Within MACE-MPA-0 (machine-learned potential), PtTiGeSi (#99) is found to have a volume of the unit cell of 61.37 Å³ and a number of formula units Z of 1.

Within r2SCAN+rVV10, CsErS₂ (#166) is found to have a volume of the unit cell (hexagonal axes, 12 atoms) of 335.5 Å³.

Within MACE-MPA-0 (machine-learned potential), La₂Ru₃Fe₃Si₄ (#10) is found to have a volume of the unit cell of 193.6 Å³ and a number of formula units Z of 1.

Zr₂NiGeSi (#12) was studied in r2SCAN+rVV10, where its volume of the unit cell equals 325.3 Å³ and its number of formula units Z equals 4.

Ca₄PBr₅ (#12) was studied in r2SCAN+rVV10, where its volume of the unit cell equals 598.0 Å³ and its number of formula units Z equals 2.

Within MACE-MPA-0+D3(BJ) (machine-learned potential), tetragonal KNbO₃ is found to have a volume of the unit cell of 66.65 Å³, a number of formula units Z of 1 and a volume per atom of 13.33 Å³.

WP₂ (#12) was studied in PET-OMAD-S (machine-learned potential), where its volume of the unit cell equals 173.7 Å³ and its number of atoms in the cell equals 12.

SbSBr (#12) was studied in PET-OMAD-S+D3(BJ) (machine-learned potential), where its volume of the unit cell (12 atoms) equals 290.1 Å³ and its volume per atom equals 24.18 Å³.

Ra₂MgF₆ (#139) was studied in r2SCAN0, where its volume of the unit cell equals 279.5 Å³ and its number of atoms in the cell equals 18.

Pt (#194) was studied in DFT-PBEsol, where its volume of the unit cell (4 atoms) equals 60.23 Å³ and its volume per atom equals 15.06 Å³.

TaMo2C2 (R-3m) was studied in DFT (r2SCAN), where its volume of the unit cell (hexagonal axes) equals 179.2 Å³ and its number of formula units Z equals 3.

MgZn₂Te₃ (#44) was studied in DFT (r2SCAN), where its volume of the unit cell (Z = 2) equals 362.8 Å³ and its volume per atom equals 30.24 Å³.

Within DFT-PBE, TbNiBi₂ (#191) is found to have a volume of the unit cell of 609.8 Å³ and a number of atoms in the cell of 24.

Within r2SCAN+U, MnO(PO₄) (#15) is found to have a volume of the unit cell (28 atoms) of 307.7 Å³ and a volume per atom of 10.99 Å³.

TiMoN₂ (#166) was studied in DFT-PBEsol, where its volume of the unit cell (hexagonal axes) equals 114.7 Å³ and its number of formula units Z equals 3.

Within PET-MAD-S 1.6 (machine-learned potential), MgCdSe2 (R-3m) is found to have a volume of the unit cell (hexagonal axes) of 260.7 Å³, a number of atoms in the cell of 12 and a volume per atom of 21.73 Å³.

ScCuFe₂S₄ (#123) was studied in SevenNet-0 (machine-learned potential), where its volume of the unit cell equals 127.6 Å³ and its number of atoms in the cell equals 8.

Within PET-OMat-S (machine-learned potential), NiAs-type PtSb (#194) is found to have a volume of the unit cell of 85.43 Å³ and a number of atoms in the cell of 4.

Cs₂ThCl₆ (#225) was studied in r2SCAN+rVV10, where its volume of the unit cell equals 1198 Å³ and its number of atoms in the cell equals 36.

W₂Si (#129) was studied in DFT (r2SCAN), where its volume of the unit cell (Z = 2) equals 88.02 Å³ and its volume per atom equals 14.67 Å³.

Y₂CuAu (#225) was studied in DFT (r2SCAN), where its volume of the unit cell equals 352.3 Å³ and its number of formula units Z equals 4.

Ta2AsP (Imm2) was studied in PET-OMAD-S (machine-learned potential), where its volume of the unit cell equals 130.2 Å³ and its number of formula units Z equals 2.

Within DFT-PBEsol, ZrWMn4 (F-43m) is found to have a volume of the unit cell (24 atoms) of 309.6 Å³ and a volume per atom of 12.90 Å³.

ErV₄Cr₄Fe₄ (#139) was studied in DFT-PBE, where its volume of the unit cell (Z = 2) equals 339.3 Å³ and its volume per atom equals 13.05 Å³.